According to PBE+D3(BJ), ZnGeN2 (R3m) has a unit cell volume (hexagonal axes) of 142.1 Å³ and a number of formula units Z of 3. At the r2SCAN level, RbAg5Se3 (P4/nbm) shows a unit cell volume (18 atoms) of 412.6 Å³ and a volume per atom of 22.92 Å³. According to r2SCAN, AgCu2PSe4 (I-4) has a unit cell volume of 350.6 Å³ and a number of formula units Z of 2. According to PBEsol, Mg3CdSSeTe2 (Cm) has a unit cell volume of 461.9 Å³ and a number of formula units Z of 2. According to r2SCAN, YWN3 (Ama2) has a unit cell volume of 295.9 Å³ and a number of formula units Z of 4. According to LDA, CsTlBi2O4 (C2) (remark: doubtful: it relaxed to a cell whose proportions differ from the given one's by over 8%) has a unit cell volume of 351.4 Å³ and a number of atoms in the cell of 16. According to HSEsol, MgCdSeS (P3m1) has a unit cell volume of 100.5 Å³ and a number of formula units Z of 1. At the r2SCAN level, RuRhAl2 (Pm) shows a unit cell volume (12 atoms) of 158.2 Å³.